Calculated properties

Q: What does r2SCAN give for Lu6Nb3C8 [P1]?
A: The conventional cell volume is 243.1 Å³ and the number of formula units Z is 1.

Q: What does PBEsol give for trigonal Mg₃STe₂ [No. 164]?
A: The conventional cell volume is 137.1 Å³ and the number of formula units Z is 1.

Task: estimate the PET-OMAD-S (machine-learned potential) result for 2H-ScCuO₂ [No. 194].
Answer: conventional cell volume (8 atoms) 100.4 Å³

Q: What does r2SCAN give for monoclinic CsMg₄B₃N₆ [No. 14]?
A: The conventional cell volume is 894.9 Å³, the number of formula units Z is 4 and the volume per atom is 15.98 Å³.

Task: estimate the PET-MAD-S 1.6+D3(BJ) (machine-learned potential) result for rhombohedral BiSbSeTe₂ [No. 160].
Answer: conventional cell volume (hexagonal axes) 475.0 Å³ and number of atoms in the cell 15

Q: What does revPBE give for orthorhombic LuNiSi₃ [No. 65]?
A: The conventional cell volume is 322.8 Å³ and the number of formula units Z is 4.

Task: estimate the MACE-MPA-0 (machine-learned potential) result for monoclinic BaSbAsP [No. 5].
Answer: conventional cell volume 476.2 Å³ and number of atoms in the cell 16

Q: What does r2SCAN give for orthorhombic FrZnI₃ [No. 36]?
A: The conventional cell volume (20 atoms) is 907.6 Å³.